Calculated properties

| Formula | Functional | Remark | Interfacial cleavage energy [J/m^2] | Work of adhesion (capped at twice the metal surface energy) [J/m^2] | θ<sub>c</sub> [deg] |
|---|---|---|---|---|---|
| V(110) on Hf-ended SrHfO3(101) (orthorhombic perovskite structure) | r2SCAN+rVV10 | this method failed a lab check: a work of adhesion's change between two substrates | 2.03 | 2.03 | 108 |